DFT results

Formula	Space group	Method	Unit cell volume [Å³]	Number of formula units Z
Na₂CdGe₂Se₆	Cc, #9	r²SCANh	1226	4